Simulation summary

- tin oxide Sn2O3 (P21/c, monoclinic), -2.25% biaxial strain parallel to (001): DFT-PBEsol (remark: without LO-TO splitting) highest zone-center phonon 638 cm-1
- Cd6SeS5 (P-62m): DFT (LDA) (remark: without LO-TO splitting) highest zone-center phonon 266 cm-1